Simulation summary

Tl2LiCrH6 [P-3m1]
functional: WC
cell volume (10 atoms): 123.4 Å³
volume per atom: 12.34 Å³

Li2MgGe [Fm-3m]
functional: r2SCAN
cell volume (16 atoms): 250.2 Å³

Ba3V2O7 [I4/mmm]
functional: r2SCAN+U
cell volume: 337.0 Å³
number of formula units Z: 2

Sr2OPo [P4/nmm]
functional: PET-MAD-S 1.6 (machine-learned potential)
cell volume: 222.7 Å³
number of formula units Z: 2

gold
functional: MACE-MPA-0 (machine-learned potential)
cell volume (4 atoms): 72.33 Å³
volume per atom: 18.08 Å³

AcCuOSe [P4/nmm]
functional: HSE06
cell volume (8 atoms): 156.2 Å³

In3Al2GaN6 [Cm]
functional: PBEsol
cell volume (24 atoms): 313.3 Å³

rock-salt zirconium(III) nitride [Fm-3m]
functional: r2SCAN
cell volume: 96.45 Å³
number of formula units Z: 4

Ca2BiInS5 [Cmc21]
functional: PET-MAD-S 1.6 (machine-learned potential)
cell volume: 856.5 Å³
number of formula units Z: 4

Pt7Ni4 [P-1]
functional: MEAM (force field)
cell volume: 150.2 Å³
number of atoms in the cell: 11

Cu5Co13O24 [C2]
functional: r2SCAN+U
cell volume: 778.7 Å³
number of formula units Z: 2

LiAcBi2Te [P4/nmm]
functional: LDA
cell volume (10 atoms): 290.2 Å³

C4H6Te4 [P21/c]
functional: HSE06+D3(BJ)
cell volume (Z = 2): 397.8 Å³
volume per atom: 14.21 Å³

SrTa2O6 [P4/mmm]
functional: PET-OMAD-S (machine-learned potential)
cell volume (9 atoms): 122.8 Å³

titanium monoaluminide [I41/amd]
functional: r2SCAN
cell volume (8 atoms): 129.8 Å³
volume per atom: 16.22 Å³

K2OsO2Br3Cl [Fmm2]
functional: HSE06
cell volume: 1003 Å³
number of atoms in the cell: 36